Simulation summary

Crystal	Theory	Remark	Result	experimental value
Pnma Ni2Si(100) on P4/mbm Hf3Ge2(100)	r2SCAN+rVV10	-	interface separation energy 4.66 J/m2; shortest nearest-neighbour distance across the interface 2.46 angstrom; work function of Ni2Si minus that of Hf3Ge2 1.16 eV	-
film of rhombohedral InSe(0001) on Pb3O4(110)	r2SCAN+rVV10	-	interface separation energy 0.25 J/m2; shortest nearest-neighbour distance across the interface 3.14 angstrom; interfacial dipole energy 0.07 eV	-
film of Pt3Si(11-1) on Pd(111)	r2SCAN+rVV10	-	interface separation energy 3.83 J/m2; shortest nearest-neighbour distance across the interface 2.41 angstrom; work function of Pt3Si minus that of Pd 0.103 eV	-
film of Cd(0001) on Y2O3(110)	r2SCAN+rVV10	this method failed a lab check: work of separation	interface separation energy 0.747 J/m2	-
film of BaO(100) on SrS2(001)	r2SCAN+rVV10	-	interface separation energy 0.317 J/m2; shortest nearest-neighbour distance across the interface 3.38 angstrom; interfacial dipole energy -1.21 eV	-
Fe(110)/Al2O3(01−12) (corundum type) interface	r2SCAN+rVV10	this method failed a lab check: a work of adhesion's change between two substrates	work of interfacial separation per unit area 1.65 J/m2; min(W_sep, 2γ_metal) 1.65 J/m2; contact angle 115 degrees	Fe on Al2O3: work of adhesion 0.81 J/m² (polycrystal, solid metal, sintered at 1000 C in H2)
film of LaOF(001) on Na4OI2(001)	r2SCAN+rVV10	-	interface separation energy 0.60 J/m2; shortest nearest-neighbour distance across the interface 2.17 angstrom; interfacial dipole energy 0.58 eV	-
Pnnm RuSb2(110) on P-4m2 CdZnTe2(100) [zincblende (110)]	r2SCAN+rVV10	-	interface separation energy 0.50 J/m2; shortest nearest-neighbour distance across the interface 2.93 angstrom; interfacial dipole energy -0.40 eV	-
In(101)/scheelite-structured PbWO4(101) interface	r2SCAN+rVV10	this method failed a lab check: a work of adhesion's change between two substrates	work of interfacial separation per unit area 0.42 J/m2; min(W_sep, 2γ_metal) 0.42 J/m2; contact angle 100 degrees	-
film of Ca2AsI(10-14) on tetragonal PbTiO3(100)	r2SCAN+rVV10	-	interface separation energy 1.02 J/m2; shortest nearest-neighbour distance across the interface 2.29 angstrom; interfacial dipole energy 0.545 eV	-
Pm-3m CoGa(110) on Fm-3m K2Se(110)	r2SCAN+rVV10	this method failed a lab check: work of separation	interface separation energy 0.73 J/m2	-
film of Y2BiO2(001) on Ce2N2Se(01-11)	r2SCAN+rVV10	this method failed a lab check: work of separation	interface separation energy 1.96 J/m2	-
film of Bi4Ge3O12(110) on MgTiO3(10-14)	r2SCAN+rVV10	-	interface separation energy 1.30 J/m2; shortest nearest-neighbour distance across the interface 1.77 angstrom; interfacial dipole energy -0.0281 eV	-
film of Ca(100) on CrB(010)	r2SCAN+rVV10	-	interface separation energy 2.09 J/m2; shortest nearest-neighbour distance across the interface 2.54 angstrom; work function of Ca minus that of CrB -2.18 eV	-
Pm-3m SrTiO3(100) on Fm-3m GeTe(100)	r2SCAN+rVV10	-	interface separation energy 0.73 J/m2; shortest nearest-neighbour distance across the interface 1.82 angstrom; interfacial dipole energy -2.23 eV	-
F-43m ZnSe(100) on Fm-3m YN(100)	r2SCAN+rVV10	-	interface separation energy 1.14 J/m2; shortest nearest-neighbour distance across the interface 1.98 angstrom; interfacial dipole energy 1.61 eV	-
film of TiNb3O6(11-20) on NaHF2(01-12)	r2SCAN+rVV10	-	interface separation energy 0.868 J/m2; shortest nearest-neighbour distance across the interface 1.04 angstrom; interfacial dipole energy 1.14 eV	-
film of Tl2O(0001) on RbHoS2(11-20), fit 2	r2SCAN+rVV10	-	interface separation energy 0.344 J/m2; shortest nearest-neighbour distance across the interface 3.26 angstrom; interfacial dipole energy 0.585 eV	-
film of NiAl(110) on cubic GeTe(100)	r2SCAN+rVV10	this method failed a lab check: work of separation	interface separation energy 1.33 J/m2	-
film of PtAl(100) on rhombohedral Ga2O3(10-11)	r2SCAN+rVV10	this method failed a lab check: work of separation	interface separation energy 1.97 J/m2	-
film of Mg2SiO4(100) on SrGa4O7(100)	r2SCAN+rVV10	-	interface separation energy 2.31 J/m2; shortest nearest-neighbour distance across the interface 1.83 angstrom; interfacial dipole energy -1.72 eV	-
K(110)/W-terminated tungsten carbide-structured WC(0001) interface	r2SCAN+rVV10	-	work of interfacial separation per unit area 1.23 J/m2; min(W_sep, 2γ_metal) 0.26 J/m2; contact angle 0 degrees; interfacial distance 3.18 angstrom	-
film of Na2S(111) on InP(111)B, fit 2	r2SCAN+rVV10	-	interface separation energy 0.814 J/m2; shortest nearest-neighbour distance across the interface 2.50 angstrom; interfacial dipole energy -1.78 eV	-
film of TiGe2(111) on CaUO4(01-12)	r2SCAN+rVV10	this method failed a lab check: work of separation	interface separation energy 0.857 J/m2	-